DFT results

Calculations on Co2Ni2InSnSb2 [Pmm2] with SevenNet-0 (machine-learned potential) yield a cell volume of 138.6 Å³ and a number of atoms in the cell of 8.
Calculations on ZnAsP [I212121] with PBEsol yield a cell volume (12 atoms) of 232.3 Å³.
Calculations on Sc6SbSe4 [Cmcm] with r2SCAN yield a cell volume (44 atoms) of 942.0 Å³ and a volume per atom of 21.41 Å³.
With PBE+D3(BJ), we obtain for InGa3Se4 [P3m1] a cell volume of 205.2 Å³ and a number of formula units Z of 1.
With r2SCAN+rVV10, we obtain for KMg2BiTe [Pnma] a cell volume (Z = 4) of 665.4 Å³.
Calculations on Y3AgAl5 [P-62m] with r2SCAN yield a cell volume (9 atoms) of 189.0 Å³.
Calculations on Sc5Ni3 [P63/mcm] with PBEsol yield a cell volume of 277.6 Å³, a number of formula units Z of 2 and a volume per atom of 17.35 Å³.
With optB88-vdW, we obtain for CrB-type PrNi a cell volume (Z = 4) of 177.6 Å³.
With PBEsol, we obtain for In4GaAsSb4 [Imm2] a cell volume of 639.6 Å³ and a number of formula units Z of 2.
With HSE06, we obtain for WAl3 [Fmmm] a cell volume of 238.8 Å³ and a number of formula units Z of 4.
Calculations on Al4Pb [I4/m] with optB88-vdW yield a cell volume of 214.3 Å³, a number of atoms in the cell of 10 and a volume per atom of 21.43 Å³.
With PET-MAD-S 1.6 (machine-learned potential), we obtain for ZnIn3PTeSe3 [P1] a cell volume of 255.8 Å³, a number of atoms in the cell of 9 and a volume per atom of 28.42 Å³.
With r2SCAN+D3(BJ)-ATM+SOC, we obtain for Al2TeS4 [C2/m] a cell volume (14 atoms) of 330.8 Å³.
With r2SCAN+rVV10, we obtain for W2MoTe2Se4 [P-6m2] a cell volume (Z = 1) of 205.9 Å³ and a volume per atom of 22.88 Å³.
With PBE, we obtain for beta-LiAl [Fd-3m] a cell volume of 256.8 Å³ and a number of atoms in the cell of 16.
Calculations on As2O3Te2Cl8 [I-4] with r2SCAN+D4 yield a cell volume (Z = 4) of 1625 Å³.
With r2SCAN, we obtain for Cu4SiO4 [I-4m2] a cell volume (Z = 2) of 261.5 Å³.
Calculations on Hf4Ni4Ga2SbAs [Pm] with r2SCAN yield a cell volume (12 atoms) of 189.7 Å³ and a volume per atom of 15.81 Å³.
Calculations on Ti2Be2CN2 [R-3m] with r2SCAN yield a cell volume (hexagonal axes, Z = 3) of 176.0 Å³.
Calculations on CuS4O13 [P-1] with r2SCAN+U+rVV10 yield a cell volume of 466.2 Å³ and a number of formula units Z of 2.
Calculations on GaInAsSb [P3m1] with r2SCAN yield a cell volume of 344.8 Å³ and a number of formula units Z of 3.
With HSE06, we obtain for BaLaInTe3 [C2/m] a cell volume (Z = 4) of 940.3 Å³.
Calculations on ScMo2Mn9 [C2] with r2SCAN yield a cell volume (24 atoms) of 352.6 Å³.
With r2SCAN, we obtain for VAg4Au4 [I4/mmm] a cell volume of 310.7 Å³, a number of formula units Z of 2 and a volume per atom of 17.26 Å³.
With r2SCAN+rVV10, we obtain for InAlSb2 [I-42d] a cell volume of 507.2 Å³, a number of formula units Z of 4 and a volume per atom of 31.70 Å³.
Calculations on KCaBi [P4/nmm] with PBE yield a cell volume (6 atoms) of 249.5 Å³ and a volume per atom of 41.59 Å³.
Calculations on ordered NaMg1.5Zn1.5Be2ScSe7 [Pm] with HSEsol yield a cell volume of 580.2 Å³ and a number of atoms in the cell of 28.
With r2SCAN, we obtain for Cd3HgO4 [Pm-3m] a cell volume of 107.0 Å³ and a number of formula units Z of 1.
With r2SCAN+rVV10, we obtain for RbBeI3 [C2/m] a cell volume of 750.0 Å³ and a number of atoms in the cell of 20.
With SevenNet-l3i5 (machine-learned potential), we obtain for B33 HfNi [Cmcm] a cell volume (8 atoms) of 129.5 Å³ and a volume per atom of 16.19 Å³.
Calculations on CuAuIn4 [I422] with GAM yield a cell volume of 268.7 Å³, a number of atoms in the cell of 12 and a volume per atom of 22.39 Å³.
Calculations on Si3GeC6 [Cm] with PBEsol yield a cell volume of 196.5 Å³, a number of formula units Z of 2 and a volume per atom of 9.827 Å³.